Computed values

Within PET-MAD, harmonic, on a structure that the potential relaxed and DFT didn't, F5Hg2K (P21/c) (element: F) is found to have a MLIP ratio of the top to the bottom of the first phonon gap (1 if gapless) of 1, a zero-point energy from a machine-learned potential of 33.2 meV per atom, a vibrational contribution to the entropy at T = 298 K (ML potential) of 272.0 J/(mol K), an average vibrational frequency of F from a machine-learning potential of 223 cm⁻¹ and a mean force constant of F from a machine-learned potential of 64 N/m.
CoMn (Pm-3m) was studied in r2SCAN, where its E_hull equals 71 meV per atom, its cohesive energy (E_coh) equals 4.10 eV per atom, its DOS at the Fermi level equals 0.74 per eV per atom, its γ_bare equals 3.50 mJ/(mol K²) and its mass per unit volume equals 8.25 g/cm3.
Within PBEsol+DMFT, GeMn2V (P4/mmm) (+2.4% biaxial strain in the (100) plane) is found to have a Sommerfeld coefficient γ of 19.228 mJ/(mol K²).
Within r2SCAN, Ir2Ni (Cm) is found to have an E_hull of 71 meV per atom, a cohesive energy (E_coh) of 6.24 eV per atom, a DOS at the Fermi level of 1.07 per eV per atom, a γ_bare of 7.59 mJ/(mol K²), a mass per unit volume of 18.45 g/cm3 and a DFT+SOC formation energy of 0.047 eV per atom.